| Crystal | Method | Result |
|---|---|---|
| cubic Cr3B7O13Cl | r2SCAN+U | 1D u_rms(Cr) at 0 K 0.046 angstrom; 1D u_rms(B) at 0 K 0.050 angstrom; 1D u_rms(O) at 0 K 0.048 angstrom; 1D u_rms(Cl) at 0 K 0.069 angstrom |
| o-zirconium(IV) nitride | DFT-r2SCAN | 1D u_rms(Zr) at 0 K 0.034 angstrom; 1D u_rms(N) at 0 K 0.053 angstrom |